Computed values

| Compound | Symmetry | Case | Theory | Result |
|---|---|---|---|---|
| Ta2Nb7 | C2/m | +2% biaxial strain in the (100) plane, other dimensions held | vdW-DF3-opt2 | density of electronic states g(E) within roughly 0.2 eV on either side of the Fermi level 1.554 states/eV per atom |
| Cu2In2TeS3 | C2 | Sn on In's site, in the growth that favours it most | r2SCAN with HSE06 band edges | formation energy (E_F = E_g/2) 0.36 eV |